Simulation summary

crystal, symmetry, theory, result
Mo2Fe3Co, "P6_3/mmc, No. 194", MACE-MPA-0 (machine-learned potential), unit cell volume (12 atoms) 147.0 Å³
In5PAs4, "Imm2, No. 44", DFT-PBEsol, unit cell volume 553.1 Å³; number of formula units Z 2
1T-HfTe2, "P-3m1, No. 164", r²SCAN+rVV10, cell volume 92.58 Å³; number of formula units Z 1; volume per atom 30.86 Å³
BiGeS4, "I-42m, No. 121", r²SCAN+rVV10, conventional cell volume (12 atoms) 307.0 Å³; volume per atom 25.58 Å³
Mg3ZnSeTe3, "Cm, No. 8", DFT-PBEsol, unit cell volume 482.1 Å³; number of atoms in the cell 16
Pd4CuIn3, "P4/mmm, No. 123", DFT-PBEsol, unit cell volume (Z = 1) 128.3 Å³; volume per atom 16.04 Å³
MnO(OH)2, Cc, r²SCAN+U, volume of the conventional unit cell (Z = 4) 183.6 Å³
Ba2Sc2Se5, "C2/m, No. 12", DFT-r2SCAN, cell volume (Z = 2) 517.3 Å³
Hg4SSeTe2, "P3m1, No. 156", Stillinger-Weber (force field), cell volume 239.3 Å³; number of formula units Z 1
ScWV4, F-43m, optB88-vdW, unit cell volume 361.7 Å³; number of formula units Z 4; volume per atom 15.07 Å³
MnCoFeNi5, "P4/mmm, No. 123", DFT-PBE, unit-cell volume 89.84 Å³; number of formula units Z 1; volume per atom 11.23 Å³
rock-salt CsH, Fm-3m, DFT-PBEsol, unit cell volume (8 atoms) 245.3 Å³; volume per atom 30.66 Å³
V9C2N4, P-3c1, DFT-r2SCAN, cell volume V 295.8 Å³; number of atoms in the cell 30
Pd3Au2Ga2, "C2/m, No. 12", PET-OMat-S (machine-learned potential), cell volume V 233.2 Å³; number of formula units Z 2
TbYNi4, F-43m, DFT-PBEsol, cell volume V (Z = 4) 350.4 Å³
YPt2Zn3, "Imm2, No. 44", r²SCAN+SOC, unit cell volume 200.0 Å³; number of atoms in the cell 12
Ag2O3, Fdd2, DFT-PBEsol, conventional cell volume (40 atoms) 493.1 Å³
ordered KCl0.5Br0.5, "P4mm, No. 99", PET-MAD-S 1.6 (machine-learned potential), volume of the conventional unit cell 349.8 Å³; number of atoms in the cell 12
cubic BAs, F-43m, DFT-PBE, unit cell volume 111.7 Å³; number of atoms in the cell 8; volume per atom 13.97 Å³
Cs3RbOI2, "Immm, No. 71", DFT-PBEsol, unit cell volume (14 atoms) 607.6 Å³
TaGeSi, I4mm, DFT-PBE, cell volume 93.80 Å³; number of formula units Z 2; volume per atom 15.63 Å³
sulvanite Cu3VS4, "P-43m, No. 215", vdW-DF3-opt2, unit-cell volume (8 atoms) 153.5 Å³
Tl2HCl, "P4/mmm, No. 123", DFT-r2SCAN, volume of the conventional unit cell 114.2 Å³; number of formula units Z 1
Ta2Al, P63/mmc, DFT-HSE06, unit-cell volume (Z = 2) 101.9 Å³